Calculated properties

Calculations on N1 Ru2 (P6₃/mmc, hexagonal) with DFT (PBEsol) yield a conventional cell volume of 64.90 Å³ and a number of formula units Z of 2.
With r2SCAN+rVV10, we obtain for Ag3 Br4 Li1 (P-43m, cubic) a conventional cell volume (Z = 1) of 225.7 Å³.
With AM05, we obtain for Ge1 O8 Si1 Zr2 (I-4, tetragonal) a conventional cell volume of 243.9 Å³ and a number of atoms in the cell of 24.
With DFT (r2SCAN), we obtain for MnFe2GaN4 (I-4) a conventional cell volume of 179.5 Å³ and a number of formula units Z of 2.
With PET-MAD-S 1.6 (machine-learned potential), we obtain for matlockite (PbFCl) (P4/nmm, tetragonal) a conventional cell volume (6 atoms) of 123.0 Å³ and a volume per atom of 20.51 Å³.
With DFT (r2SCAN), we obtain for MgCaScIn (F-43m) a conventional cell volume (Z = 4) of 404.7 Å³.
Calculations on Ga1 Se1 Te2 Y4 (P2/m, monoclinic) with r2SCAN+rVV10 yield a conventional cell volume of 215.8 Å³ and a number of atoms in the cell of 8.
With DFT (PBE), we obtain for Mg2 S2 Se3 Zr2 (P-3m1, trigonal) a conventional cell volume of 203.5 Å³ and a number of formula units Z of 1.
With RPBE, we obtain for Ni3 Pt3 Sn2 (P-4m2, tetragonal) a conventional cell volume of 122.8 Å³, a number of atoms in the cell of 8 and a volume per atom of 15.35 Å³.
Calculations on PbMg2I6 (P-3m1) with r2SCAN+rVV10 yield a conventional cell volume of 373.1 Å³ and a number of formula units Z of 1.
With DFT (r2SCAN), we obtain for Cs4Zn4As3P (Imm2) a conventional cell volume (24 atoms) of 723.4 Å³.
With rev-vdW-DF2, we obtain for S3 Se3 Sn2 Ti1 (R3, rhombohedral) a conventional cell volume (hexagonal axes, Z = 3) of 641.4 Å³.
With optB86b-vdW, we obtain for CdSc2S4 (Fd-3m) a conventional cell volume of 1238 Å³, a number of atoms in the cell of 56 and a volume per atom of 22.10 Å³.
Calculations on As2 Hg2 Li1 Na1 (P-3m1, trigonal) with DFT (r2SCAN) yield a conventional cell volume (6 atoms) of 136.3 Å³.
Calculations on C₁₃H₁₀N₄O₅ (C2, monoclinic) with r2SCAN+D4 yield a conventional cell volume (Z = 2) of 613.0 Å³.
With DFT (r2SCAN), we obtain for Al1 Bi1 Fe2 O6 (R3, rhombohedral) a conventional cell volume (hexagonal axes, 30 atoms) of 328.7 Å³.